{"compound": "tetragonal TiRu3Al2", "space_group": "No. 123", "method": "DFT (r2SCAN)", "unit cell volume (Z = 1) [Å³]": 81.98}
{"compound": "beta-Li3TiF6", "method": "r²SCAN+U", "unit cell volume (120 atoms) [Å³]": 1248, "volume per atom [Å³]": 10.40}
{"compound": "monoclinic Na2Mo2O7", "space_group": "No. 12", "method": "hybrid DFT (HSE06)", "unit cell volume (Z = 2) [Å³]": 360.8}
{"compound": "trigonal Ta2WTi2C5", "space_group": "No. 156", "method": "optPBE-vdW", "unit cell volume (Z = 1) [Å³]": 111.9, "volume per atom [Å³]": 11.19}
{"compound": "cubic Ag3VO4", "space_group": "No. 218", "method": "DFT (r2SCAN)", "unit cell volume (Z = 2) [Å³]": 227.2}
{"compound": "CsAgBr2", "space_group": "P4/nmm", "method": "HSE12s", "unit cell volume (Z = 2) [Å³]": 295.3}
{"compound": "orthorhombic BIn3N3P", "space_group": "No. 38", "method": "PET-OMat-S (machine-learned potential)", "unit cell volume [Å³]": 242.0, "number of atoms in the cell": 16, "volume per atom [Å³]": 15.13}
{"compound": "HgCdSeS", "space_group": "Cc", "method": "r²SCAN+rVV10", "unit cell volume [Å³]": 431.0, "number of formula units Z": 4}
{"compound": "ReTe2", "space_group": "Pa-3", "method": "PET-OMat-S (machine-learned potential)", "unit cell volume (Z = 4) [Å³]": 282.2}
{"compound": "La2Pd2SiGe3", "space_group": "Amm2", "method": "DFT-PBEsol", "unit cell volume [Å³]": 323.4, "number of formula units Z": 2}
{"compound": "Mo2Ru4CuAl", "space_group": "R-3m", "method": "BEEF-vdW", "unit cell volume (hexagonal axes) [Å³]": 341.7, "number of formula units Z": 3, "volume per atom [Å³]": 14.24}
{"compound": "tetragonal ScMg2Si2", "space_group": "No. 127", "method": "DFT (r2SCAN)", "unit cell volume [Å³]": 378.2, "number of atoms in the cell": 20}
{"compound": "tetragonal La23GdO32Cl8", "space_group": "No. 99", "method": "DFT (r2SCAN)", "unit cell volume [Å³]": 1244, "number of formula units Z": 1}
{"compound": "trigonal NbMoN2", "space_group": "No. 164", "method": "PET-OMat-S (machine-learned potential)", "unit cell volume (4 atoms) [Å³]": 42.25}
{"compound": "cubic Sr3ZnO", "space_group": "No. 221", "method": "DFT (r2SCAN)", "unit cell volume (Z = 1) [Å³]": 137.3, "volume per atom [Å³]": 27.45}
{"compound": "MgTe", "space_group": "P42/mnm", "method": "DFT-PBEsol", "unit cell volume [Å³]": 278.9, "number of atoms in the cell": 8, "volume per atom [Å³]": 34.87}